Calculations on tetragonal Zn3Mg2Sc (#123) with DFT (r2SCAN) yield a reflectivity at 450 nm of 60 %, a reflectivity at 550 nm of 63 %, a reflectivity at 633 nm of 64 % and a reflectivity at 650 nm of 66 %.
With DFT (r2SCAN), we obtain for 119Sn Mössbauer spectroscopy of tetragonal SnAu2Ba5 (#140) a Sn isomer shift δ (vs. CaSnO3 or SnO2) of 1.91 mm/s, a Sn quadrupole splitting of 0.10 mm/s, a main component V_zz of the EFG tensor at Sn of -1.19 ×10²¹ V/m² and an electric field gradient asymmetry η at the tin nucleus of 0.00.
With r2SCAN+rVV10, we obtain for Pb2US4 (Pbam) an electron density-of-states effective mass of 2.6 mₑ, a CB effective density of states at room temperature of 1.1e+20 cm^-3, an energy difference from the first conduction band to the next with the same spin of 0.00 eV, a separation between E_c↑ and E_c↓ of 0.32 eV, an effective mass (holes) of 7.1 mₑ and a m_dh* of 6.6 mₑ.
With DFT (r2SCAN), we obtain for tetragonal WZr2Si2 (#127) a modulus of rigidity (G) of 117 GPa and a tensile modulus of 289 GPa.